{"formula": "Ca2SeO", "sg": "P4/mmm, No. 123", "xc": "PBEsol", "ρ [g/cm³]": 3.591, "average nearest-neighbour interatomic distance [Å]": 2.724, "mean Se–neighbor distance (6 nearest neighbors) [Å]": 2.726, "mean O–neighbor distance (6 nearest neighbors) [Å]": 2.726}
{"formula": "NaScO2", "sg": "C2/c, No. 15", "xc": "r²SCAN+rVV10", "ρ [g/cm³]": 3.69, "energy above the convex hull of competing phases [meV atom⁻¹]": 29, "cohesive energy (E_coh) [eV/atom]": 5.90}